DFT results

1. cubic MgNbPt (#216): DFT (PBE) energy of formation -0.28 eV per atom
2. GaInN2 (P-4m2): PET-OMAD-S (machine-learned potential) energy of formation -0.26 eV per atom
3. orthorhombic TlLuHgSe3 (#63): r2SCAN+rVV10 density 8.40 g/cm³, energy above competing phases 55 meV/atom, cohesive energy 3.69 eV/atom
4. trigonal ScAgSe2 (#164): DFT (PBEsol) lowest optical phonon at the zone centre (negative if imaginary) 63.21 cm⁻¹, mean lattice thermal conductivity at 300 K 1.220 W/(m K), lattice thermal conductivity across the c axis at 300 K 1.361 W/(m K), lattice thermal conductivity along the c axis at 300 K 0.938 W/(m K), mean lattice thermal conductivity at 300 K with a single isotope of each element 1.222 W/(m K)
5. Cs2Ni(NO3)4 (P-1): r2SCAN+U volume 15.9 Å³ per atom
6. K2Al2As2O7 (P-3m1), gap: G0W0: the Bethe-Salpeter equation (on r2SCAN's bands) binding energy of the lowest singlet exciton by the Bethe-Salpeter equation 1.445 eV, height of the first bright exciton above the lowest singlet 0.000 meV, separation of the lowest singlet from the first that isn't dark 0.000 meV, total oscillator strength of the first bright exciton 3.98 per nm³, best-polarised oscillator strength of the first bright exciton 6.0 per nm³, height of the lowest singlet exciton above the lowest triplet 1076.7 meV
7. defect chalcopyrite CdAl2Te4 (#82): r2SCAN+rVV10 volume 32.3 Å³ per atom
8. tetragonal TiAgGa2 (#119): r2SCAN meta-GGA bulk modulus 110 GPa
9. BaMg2Sb2 (P-3m1), +1.6% biaxial strain in the (0001) plane: DFT (PBEsol) lowest optical phonon at the zone centre (negative if imaginary) 68.69 cm⁻¹, mean lattice thermal conductivity at 300 K 5.608 W/(m K), lattice thermal conductivity across the c axis at 300 K 5.950 W/(m K), lattice thermal conductivity along the c axis at 300 K 4.922 W/(m K), mean lattice thermal conductivity at 300 K with a single isotope of each element 5.700 W/(m K)
10. TaS2, sheet: r2SCAN+rVV10 density of states within about 0.2 eV of the Fermi level 0.508 states/eV per atom
11. hexagonal Li3OI (#194): HSE06 hybrid DFT computed band gap 3.57 eV
12. cubic ThRh3B (#221), temperature: 300: PET-OMat, anharmonic (SCPH), on a structure that the potential relaxed and DFT didn't lowest static frequency in the superlattice at 300 K by SCPH in a learned potential 37 cm⁻¹, static frequency of the softest mode that doubles the cell at 300 K by SCPH in a learned potential 60 cm⁻¹, anharmonicity σ, with zero-point motion, at 300 K by SCPH in a learned potential 0.22, vibrational free energy at 300 K by SCPH in a learned potential -19.3 meV per atom, temperature from which it is stable by SCPH in a learned potential 0.0 K
13. tetragonal Yb2GaGe2 (#127): r2SCAN meta-GGA computed band gap 0.00 eV
14. BaSn5 (P6/mmm): DFT (PBEsol) density of states within about 0.2 eV of the Fermi level 0.483 states/eV per atom, Drude plasma energy (mean over directions) 5.353 eV, Drude plasma energy (in the basal plane) 5.130 eV, Drude plasma energy (along c) 5.773 eV, resistivity times mean free path, ρλ (mean over directions) 15.09 10⁻¹⁶ Ω m², resistivity times mean free path, ρλ (in the basal plane) 15.72 10⁻¹⁶ Ω m²
15. cubic ZrAs (#225): r2SCAN meta-GGA phonon-limited resistivity at 300 K along the best direction in r2SCAN 41.07 μΩ cm
16. rhombohedral AlBN2 (#160), under uniaxial strain of +1% in the [0001] direction, other dimensions fixed: PBE0@PBE computed band gap 5.04 eV
17. tetragonal KRh2P2 (#139), element: Rh: r2SCAN, with a core hole mean Rh 3d5/2 binding energy with a core hole 308.16 eV, range of the Rh 3d5/2 binding energies over the sites 0.00 eV
18. monoclinic SnGe2Si3N8 (#12), under uniaxial strain of +3.6% in the [100] direction, other dimensions fixed: PET-OMat-S (machine-learned potential) energy relative to the unstrained cell 18.94 meV/atom, uniaxial stress, positive in tension 16.25 GPa
19. cubic Cs2SeBr6 (#225): G0W0 with spin-orbit coupling computed band gap 3.15 eV
20. Sn3SiGeC3 (R3m), (11-20) surface, 3.6 Å film: DFT (PBE) surface energy 0.44 J/m²
21. rhombohedral Ni3Cd2S2 (#166): DFT (PBEsol) computed band gap 0.00 eV
22. monoclinic Bi2InS4Cl (#12): r2SCAN meta-GGA density 5.97 g/cm³, energy above competing phases -7 meV/atom, cohesive energy 3.19 eV/atom
23. cubic ScTc3C (#221), wavelength: 633, thickness: 10: DFT (PBEsol) mean absorption of a small sphere in water from 400 to 700 nm 8.1 μm² per μm³, mean absorption of a small sphere in water from 700 to 1350 nm 7.1 μm² per μm³, mean ε2 of the transitions between bands from 800 to 2500 nm 27.0
24. tetragonal RaAg2 (#141): isotropic Eliashberg theory in PBEsol superconducting temperature by isotropic Eliashberg theory 0.0 K
25. orthorhombic HfBCl (#63): r2SCAN+rVV10 volume 16.4 Å³ per atom
26. NaAcTl2 (Fm-3m): r2SCAN+rVV10 density 8.95 g/cm³, cohesive energy 2.79 eV/atom, states at Fermi level 0.306 per eV per atom
27. monoclinic SrV2O6 (#12): r2SCAN+rVV10 shear modulus 48 GPa, Young's modulus 122 GPa
28. tetragonal Cd5S4Br2 (#115): a calculation of effective masses (r2SCAN on HSE06+D3's structure, without spin-orbit coupling) mean hole mass 1.36 mₑ, density-of-states mass of the electrons 0.22 mₑ, electron mass in the lightest direction 0.21 mₑ, electron mass in the heaviest direction 0.27 mₑ, electrons' distance to the next band at their edge 1.24 eV, density-of-states mass of the holes 2.27 mₑ
29. In4PN3 (P-43m): DFT (PBEsol) bulk modulus 110 GPa
30. antifluorite Li2S: r2SCAN meta-GGA density 1.66 g/cm³, energy above competing phases -789 meV/atom, cohesive energy 3.55 eV/atom [observed: density = 1.66 g/cm³, cohesive energy = 250.8 kcal/mol (antifluorite)]
31. tetragonal BaWO4: PET-OMAD-S (machine-learned potential) volume 16.5 Å³ per atom
32. Sr2GaNbO6 (R-3): r2SCAN meta-GGA energy of formation -2.98 eV per atom